DFT results

* Zr$_{3}$TiO$_{8}$ [Amm2, no. 38]: MACE-MPA-0 (machine-learned potential) unit cell volume 275.0 Å³, number of formula units Z 2
* Na2CaPaF8 [I-4m2]: r2SCAN volume of the conventional unit cell 329.0 Å³, number of formula units Z 2
* palladium tetrafluoride [I4$_{1}$md, no. 109]: HSE06 volume of the conventional unit cell (Z = 4) 260.5 Å³
* strontium metatantalate [Pnma, no. 62]: PBE0 volume of the conventional unit cell 474.5 Å³, number of atoms in the cell 36, volume per atom 13.18 Å³